formula & symmetry & functional & result \\
\hline
MgZnTe2 & R3m, #160 & BLYP & unit cell volume (hexagonal axes) 412.9 Å³; number of formula units Z 3 \\
Zn2In2O5 & P6_3/mmc, #194 & GGA-PBE & volume of the conventional unit cell 242.5 Å³; number of atoms in the cell 18 \\
FeCoPdNi & P4mm & GGA-PBEsol & conventional cell volume (Z = 1) 47.22 Å³ \\
YScIn2N4 & R3m, #160 & GGA-PBEsol & cell volume (hexagonal axes, Z = 3) 303.5 Å³; volume per atom 12.64 Å³ \\
PtAu3 & Pmm2, #25 & r2SCAN+SOC & unit cell volume 67.28 Å³; number of formula units Z 1 \\
orthorhombic germanium selenide & - & rVV10 & unit-cell volume 199.6 Å³; number of formula units Z 4 \\
HgZnAs & F-43m, #216 & GGA-PBEsol & unit cell volume 262.7 Å³; number of atoms in the cell 12; volume per atom 21.89 Å³ \\
PbBi & P4/mmm, #123 & GGA-PBEsol & cell volume V (Z = 1) 60.62 Å³; volume per atom 30.31 Å³ \\
MgAu5In4 & P1, #1 & r²SCAN & unit-cell volume (10 atoms) 211.7 Å³ \\
TiNbB4 & Immm & r²SCAN & cell volume V (12 atoms) 106.6 Å³; volume per atom 8.880 Å³ \\
TaVN2 & P-6, #174 & GGA-PBE & unit cell volume (12 atoms) 127.8 Å³ \\
AlHf2NbO8 & I-4m2, #119 & GGA-PBEsol & unit cell volume (24 atoms) 288.8 Å³; volume per atom 12.03 Å³ \\